DFT results

We ran r²SCAN+rVV10 shifted to the HSE06 gap on BiCa3P (Pmmn, #59) and found that its calculated absorption threshold measured from the band-gap energy is 0.29 eV, its optical absorption edge at 10 μm⁻¹ (direct transitions only) is 2.00 eV, its absorption coefficient at 589 nm from direct transitions is 17 per μm and its ideal solar cell efficiency for a 0.5 μm thick absorber with direct absorption only is 23.6 %.

When Rb2AcNpSe4 (P2/m) is calculated with r²SCAN+rVV10 shifted to the HSE06 gap, the calculated absorption threshold measured from the band-gap energy is 0.08 eV, the optical absorption edge at 10 μm⁻¹ (direct transitions only) is 2.81 eV, the absorption coefficient at 589 nm from direct transitions is 1.5 per μm and the ideal solar cell efficiency for a 0.5 μm thick absorber with direct absorption only is 20.1 %.

We ran r²SCAN shifted to the HSE06 gap+SOC on Bi3Rb3S8Zr (R-3m, #166) and found that its calculated absorption threshold measured from the band-gap energy is 0.44 eV, its optical absorption edge at 10 μm⁻¹ (direct transitions only) is 2.41 eV, its absorption coefficient at 589 nm from direct transitions is 0.00 per μm and its ideal solar cell efficiency for a 0.5 μm thick absorber with direct absorption only is 12.5 %.

When Ag2CdF4 (Cmmm, #65) is calculated with r²SCAN shifted to the HSE06 gap, the calculated absorption threshold measured from the band-gap energy is 1.30 eV, the optical absorption edge at 10 μm⁻¹ (direct transitions only) is 4.36 eV, the absorption coefficient at 589 nm from direct transitions is 0.00 per μm and the ideal solar cell efficiency for a 0.5 μm thick absorber with direct absorption only is 1.2 %.